First-principles data

SevenNet-0 (machine-learned potential) run on carborundum in Pmm2, #25 (remark: doubtful: it relaxed to a cell whose proportions differ from the given one's by over 8%) finished: cell volume (12 atoms) = 125.7 Å³